r2SCAN+SOC predicts that LiIn₃Sb₂Te₂ (P-4m2) has a volume of the conventional unit cell of 274.1 Å³ and a number of formula units Z of 1.
DFT (r2SCAN) gives CaZn3S2Se2 (Amm2) a volume of the conventional unit cell of 363.3 Å³ and a number of atoms in the cell of 16.
DFT (r2SCAN) gives scheelite SrWO₄ (I4₁/a) a volume of the conventional unit cell of 352.3 Å³, a number of formula units Z of 4 and a volume per atom of 14.68 Å³.
DFT (PBEsol) gives LiPSe₂ (Cc) a volume of the conventional unit cell of 324.2 Å³, a number of atoms in the cell of 16 and a volume per atom of 20.26 Å³.
DFT (r2SCAN) gives PdPt₉Ga₂ (P4/mmm) a volume of the conventional unit cell (Z = 1) of 180.2 Å³.
r2SCAN+rVV10 predicts that MnGeTe2 (P4/nmm) has a volume of the conventional unit cell of 226.5 Å³ and a number of formula units Z of 2.
RPBE gives AuAg (Pm) a volume of the conventional unit cell (Z = 3) of 112.3 Å³.
DFT (PBEsol) predicts that GaAl3N2Sb2 (Cmm2) has a volume of the conventional unit cell of 299.7 Å³, a number of atoms in the cell of 16 and a volume per atom of 18.73 Å³.
DFT (PBEsol) predicts that Hg₂Al₃InSe₈ (C2) has a volume of the conventional unit cell (28 atoms) of 726.5 Å³.
r2SCAN+D4 gives Bi₂Se₂S (R-3m) a volume of the conventional unit cell (hexagonal axes) of 424.6 Å³ and a number of formula units Z of 3.
vdW-DF3-opt1 predicts that Ga₂Al₃Bi₅ (I-4m2) has a volume of the conventional unit cell of 645.5 Å³ and a number of atoms in the cell of 20.
DFT (r2SCAN) gives palmierite-type Sr₃V₂O₈ a volume of the conventional unit cell (hexagonal axes, 39 atoms) of 551.3 Å³.
PET-OMat-S (machine-learned potential) gives InAl₂B₂N₅ (Imm2) a volume of the conventional unit cell (20 atoms) of 187.5 Å³ and a volume per atom of 9.376 Å³.
DFT (PBEsol) predicts that Zn₅CdB₂P₂O₁₄ (P1) has a volume of the conventional unit cell of 270.6 Å³, a number of formula units Z of 1 and a volume per atom of 11.28 Å³.
DFT (r2SCAN) predicts that La₂InGe₂ (P4/mbm) has a volume of the conventional unit cell of 265.5 Å³ and a number of atoms in the cell of 10.
rVV10 gives Ti₃STe₅ (P3m1) a volume of the conventional unit cell (9 atoms) of 240.3 Å³ and a volume per atom of 26.70 Å³.